We ran DFT-r2SCAN on AgNiSe2 (P63/mmc) and found that its colour CIELAB (L*) is 70, its colour CIELAB (a*) is -2, its colour CIELAB (b*) is 0.00 and its colour CIELAB (C*) is 2.

When orthorhombic NiVTe2 (#53) is calculated with r²SCAN+rVV10, the plasma frequency is 0.91 eV, the rms Fermi velocity is 2.10 ×10⁵ m/s, the resistivity times mean free path is 132 ×10⁻¹⁶ Ω m², the lowest plasma frequency is 0.74 eV, the highest plasma frequency is 1.18 eV and the resistivity times mean free path along best axis is 81.5 ×10⁻¹⁶ Ω m².

We ran DFT-r2SCAN on a neutral Ti-on-Zr antisite (site 1 of 2) in Zr4TiC5 (R-3m) (30-atom cell, from the pure elements) and found that its formation energy is 0.5 eV.

We ran r²SCAN+rVV10 on the (100) surface of In4AsP3 (P-43m) (ending in half a plane of AsP over 2 In) and found that its surface energy is 1.0 J/m2.

We ran r²SCAN+D4 on monoclinic B16Se15S (#8) and found that its net magnetic moment is 0.0 μB/atom.

When the (1-10) surface of Li4ZrNbTe2O12 (P1) is calculated with DFT-r2SCAN (remark: perhaps lowered by a distortion), the surface energy is 0.7 J/m2.

When tetragonal Bi2O2Te (#139) (under biaxial strain of +0.8% in the (110) plane) is calculated with MN12-L, the theoretical band gap is 0.0 eV.

When tetragonal BeMg3S4 (#121) is calculated with DFT-PBEsol, the formation energy is -1.3 eV/atom.